Computed values

CHGNet 0.3.0 (machine-learned potential) run on tetragonal ordered Mo0.5W0.5O3 in P4/mmm finished: unit cell volume (8 atoms) = 114.5 Å³, volume per atom = 14.32 Å³
PET-MAD-S 1.6 (machine-learned potential) run on orthorhombic CuAlS2 in Pmn21 finished: unit cell volume (Z = 2) = 148.4 Å³
GGA-PBE run on monoclinic GaB5P6 in Cm finished: unit cell volume = 313.3 Å³, number of formula units Z = 2
r2SCAN meta-GGA run on orthorhombic LaAg3Ga in Cmcm finished: unit cell volume (20 atoms) = 435.2 Å³
r2SCAN meta-GGA run on La4Y26HgN30 in Pmmm finished: unit cell volume = 977.8 Å³, number of formula units Z = 1
PET-OMat-S (machine-learned potential) run on monoclinic ordered GaP0.75As0.25 in Cm finished: unit cell volume = 344.9 Å³, number of atoms in the cell = 16, volume per atom = 21.56 Å³
r2SCAN+D3(BJ) run on rhombohedral Cd3Hg2Se2Te3 in R3m finished: unit cell volume (hexagonal axes, 30 atoms) = 964.3 Å³
r2SCAN+rVV10 run on rhombohedral LiY4BiS8 in R3m finished: unit cell volume (hexagonal axes, Z = 3) = 1088 Å³
rigid-ion Morse (force field) run on rhombohedral CaTiO3 in R-3 finished: unit cell volume (hexagonal axes, Z = 6) = 370.7 Å³
HISS run on L11 PtAg in R-3m finished: unit cell volume (hexagonal axes, 6 atoms) = 95.79 Å³
SevenNet-l3i5 (machine-learned potential) run on orthorhombic LaZn2Pt3 in Cmmm finished: unit cell volume (Z = 2) = 223.9 Å³
MACE-MPA-0 (machine-learned potential) run on orthorhombic V2FeCo5N2 in Fmmm finished: unit cell volume = 415.4 Å³, number of formula units Z = 4
GGA-PBEsol run on orthorhombic InGaNAs in Pmm2 finished: unit cell volume (Z = 3) = 224.3 Å³
GGA-PBEsol run on orthorhombic V4Al in Fmmm finished: unit cell volume (20 atoms) = 266.7 Å³
vdW-DF-C09 run on rhombohedral CsSnBr3 in R-3m finished: unit cell volume (hexagonal axes) = 563.0 Å³, number of formula units Z = 3, volume per atom = 37.54 Å³
r2SCAN+rVV10 run on hexagonal Bi2Nb3Se6 in P63/mcm finished: unit cell volume (22 atoms) = 555.9 Å³, volume per atom = 25.27 Å³